First-principles data

Q: What does r2SCAN, harmonic give for K3Pb5ThF17 (#1) (element: F)?
A: The high-to-low edge ratio of the lowest-lying vibrational band gap at the r2SCAN level (1 if no gap opens) is 1.09, the ZPVE (r²SCAN) is 33.1 meV per atom, the phonon entropy at 298 K calculated with r2SCAN is 897 J/(mol K), the r2SCAN mean phonon frequency ⟨ω⟩ of the F sublattice is 219 cm^-1, the ⟨F⟩_F (r²SCAN) is 63 N/m and the r2SCAN rms vibrational amplitude of F per Cartesian direction at 0 K is 0.0722 Å.

Task: estimate the r2SCAN, harmonic result for ordered Hf0.8Zr0.2N (#160).
Answer: high-to-low edge ratio of the lowest-lying vibrational band gap at the r2SCAN level (1 if no gap opens) 1.62, ZPVE (r²SCAN) 61.5 meV per atom and phonon entropy at 298 K calculated with r2SCAN 42.6 J/(mol K)

Task: estimate the r2SCAN+rVV10, harmonic result for Ni4HgSb12 (#204).
Answer: high-to-low edge ratio of the lowest-lying vibrational band gap at the r2SCAN level (1 if no gap opens) 1.15, ZPVE (r²SCAN) 23.9 meV per atom and phonon entropy at 298 K calculated with r2SCAN 680 J/(mol K)

Q: What does r2SCAN, harmonic give for Pd2AuCd (#123)?
A: The high-to-low edge ratio of the lowest-lying vibrational band gap at the r2SCAN level (1 if no gap opens) is 1, the ZPVE (r²SCAN) is 21.7 meV per atom and the phonon entropy at 298 K calculated with r2SCAN is 166.0 J/(mol K).